Calculated properties

We ran PBEsol on Ge$_4$Si$_3$C in P3m1 and found that its cell volume is 149.9 Å³, its number of atoms in the cell is 8 and its volume per atom is 18.74 Å³.

When ZrScNi$_4$Si$_4$ in Cmmm is calculated with PET-OMAD-S (machine-learned potential), the volume of the unit cell (20 atoms) is 269.5 Å³ and the volume per atom is 13.48 Å³.